{"formula": "ThCr2Si2-type TlCo2S2", "xc": "DFT (PBE)", "unit cell volume [Å³]": 182.3, "number of formula units Z": 2}